Compound  Symmetry  System  Functional  Remark  Result  lab value
manganese cobalt boride (MnCoB2)  Amm2  -  r2SCAN  -  real part of the dielectric function at 633 nm 2.2; imaginary part of the relative permittivity at 633 nm 21  -
rhombohedral bismuth telluride  -  -2.4% uniaxial strain along [1-100]  PET-OMat-S+D3(BJ) (machine-learned potential)  -  ΔE vs. the undeformed cell 2.116 meV per atom; tension-positive uniaxial stress -0.809 GPa  -
Sr2IrPd3Ga4 intermetallic  P-4m2  -  r2SCAN  -  interband part of Im ε(ω) at a photon energy of 0.5 eV 99; interband part of Im ε(ω) at a photon energy of 0.75 eV 72; interband part of Im ε(ω) at a photon energy of 1 eV 36; interband part of Im ε(ω) at a photon energy of 1.25 eV 32; interband part of Im ε(ω) at a photon energy of 1.5 eV 23; interband part of Im ε(ω) at a photon energy of 2 eV 14  -
MgAg2Cu  Fm-3m  (110) surface, 4.4 Å film  HSE12s  doubtful  density of states N(E) averaged over approximately EF ± 0.2 eV 0.363 states/eV per atom  -
silver nickel phosphide (AgNiP)  F-43m  -  LAK  -  atomic volume 16 Å³/atom  -
KSnSb  R3m  -  HSE06  -  formation energy per atom -0.4 eV atom⁻¹  -
PtCuAl2  Fm-3m  -  r2SCAN  -  compression modulus 173 GPa  -
K3CmF8  I4/mmm  -  r2SCAN shifted to the HSE06 gap  -  computed blueshift of the absorption onset from the bandgap 0.03 eV; threshold energy for direct absorption of 10 per micrometer 1.22 eV; ideal PCE at 0.5 μm absorber thickness (direct transitions only) 26.3 %  -
Hg3BeSeTe3  Amm2  at 3 GPa  HSE06  -  computed min. direct gap 0.672 eV; optical transition energy (median) 4.238 eV  -
alpha-PtNa2O3  C2/c  -  r2SCAN  -  shear modulus 60.6 GPa; Young's modulus of elasticity 154 GPa; negative ratio of transverse to axial strain 0.27; density 7.16 g/cm³; B 108 GPa; universal anisotropy 0.51  -
AlN (11-20) (P6_3mc)/Mg2Sn (111) (Fm-3m) interface  -  -  r2SCAN+rVV10 with HSE06 band edges  -  valence band offset (film relative to the substrate) -3.38 eV; conduction band offset (film relative to the substrate) 2.23 eV  -
K2ZrNb6Cl18  R-3  -  r2SCAN  -  atomic volume 24 Å³/atom  -
Zr5TaRu6  Immm  -  r2SCAN  -  mean atoms-in-molecules (AIM) charge on Zr 1.55 e; mean atoms-in-molecules (AIM) charge on Ta 1.13 e; mean atoms-in-molecules (AIM) charge on Ru -1.48 e  -
TaHf3C2As2  P3m1  -  r2SCAN  -  computed Eg^SOC 0.00 eV  -
yttrium silver cadmium chloride (YAgCdCl6)  P-31c  -  HSE06  -  computed band gap 4.3 eV  -
Rb2BaCdBr6  P21/c  -  r2SCAN+rVV10  -  energy above the hull (EAH) 57 meV per atom; cohesive energy 3.25 eV atom⁻¹; density 4.12 g/cm³  -
SrPd2In2 intermetallic  C2/m  -  r2SCAN  -  width of the hyperbolic region 0.00 eV; average interband ε₂ between 800 and 2500 nm 33  -
cesium lithium arsenide (Cs3Li3As2)  R-3m  sulfur replacing arsenic (SAs), 1 in 8  r2SCAN  doubtful: it includes the strain energy of another functional's geometry  ΔE_sub -0.8 eV  -
FeBi2 intermetallic  I4/mcm  -  r2SCAN  -  shear modulus 19 GPa; Young's modulus of elasticity 52 GPa  -
Cu2Tl3Br2Cl5  I4/mmm  -  r2SCAN+U+rVV10  -  modulus of the bromine nuclear quadrupole coupling e²Qq/h 206 MHz; highest NQR transition frequency for Br 103 MHz  -
yttrium cobalt phosphide (YCoP)  I4_1md  -  r2SCAN  -  compression modulus 127 GPa  -
zinc telluride(100)  P4_2/mnm  18.5 Å film  HSE06  -  computed band gap 2.5 eV  bulk ZnTe (cubic, F-43m): band gap 2.25 eV (300 K)
Fe3PtNi2  Cmmm  -  SevenNet-l3i5 (machine-learned potential)  -  atomic volume 12 Å³/atom  -
HfNiAl4 intermetallic  Cmcm  -  r2SCAN  -  computed Eg^SOC 0.00 eV  -